{"formula": "Na₂PbI₄", "sg": "P2/m", "xc": "DFT-PBEsol", "energy per atom referenced to the Cmmm atomic arrangement [meV atom⁻¹]": 39.59}